First-principles data

## PtCoNi2Si4 (Pm)
PW91 results
volume of the conventional unit cell (Z = 1): 104.3 Å³